{"compound": "Cd", "space_group": "Fm-3m", "method": "LDA", "volume of the unit cell [Å³]": 79.17, "number of atoms in the cell": 4}
{"compound": "HgAl2Se2Te2", "space_group": "C2", "method": "PET-OMat-S (machine-learned potential)", "volume of the unit cell [Å³]": 425.7, "number of atoms in the cell": 14}
{"compound": "CoPSe", "space_group": "P21/c", "method": "PBEsol", "unit-cell volume [Å³]": 173.4, "number of formula units Z": 4}
{"compound": "Li2SO4", "space_group": "Cmcm", "method": "MACE-MPA-0 (machine-learned potential)", "unit-cell volume (Z = 4) [Å³]": 288.4, "volume per atom [Å³]": 10.30}
{"compound": "Cu2O3", "space_group": "Pn-3m", "method": "r2SCAN+D3(BJ)", "volume of the conventional unit cell [Å³]": 99.26, "number of atoms in the cell": 10, "volume per atom [Å³]": 9.926}
{"compound": "Pb2(CO3)(SeO3)", "space_group": "R3", "method": "r2SCAN+rVV10", "unit cell volume (hexagonal axes, 30 atoms) [Å³]": 435.0}
{"compound": "Ba3SrSi2O8", "space_group": "P-3m1", "method": "r2SCAN", "conventional cell volume [Å³]": 224.4, "number of formula units Z": 1}
{"compound": "Ta4SiC", "space_group": "P2/m", "method": "r2SCAN+SOC", "unit cell volume [Å³]": 94.95, "number of atoms in the cell": 6, "volume per atom [Å³]": 15.82}
{"compound": "BiTe2", "space_group": "C2/m", "method": "r2SCAN+rVV10", "unit-cell volume (24 atoms) [Å³]": 841.8}
{"compound": "YAt3", "space_group": "Cmcm", "method": "PET-MAD-S 1.6+D3(BJ) (machine-learned potential)", "unit cell volume [Å³]": 623.3, "number of formula units Z": 4}
{"compound": "Mg4Zr3TiO12", "space_group": "P-1", "method": "MACE-MPA-0 (machine-learned potential)", "cell volume (20 atoms) [Å³]": 228.6}
{"compound": "HfMoCo4", "space_group": "F-43m", "method": "MS-PBEl", "cell volume V (Z = 4) [Å³]": 296.0}
{"compound": "LiBaLaTeO6", "space_group": "F-43m", "method": "r2SCAN", "cell volume (Z = 4) [Å³]": 512.0}
{"compound": "Sc4Co7Ge6", "space_group": "Im-3m", "method": "r2SCAN+rVV10", "unit-cell volume (Z = 2) [Å³]": 470.9}
{"compound": "IrRhNi2Al4", "space_group": "R-3m", "method": "AM05", "unit cell volume (hexagonal axes) [Å³]": 303.0, "number of atoms in the cell": 24, "volume per atom [Å³]": 12.63}
{"compound": "SnVO4", "space_group": "Cmmm", "method": "r2SCAN", "unit cell volume (Z = 2) [Å³]": 131.0}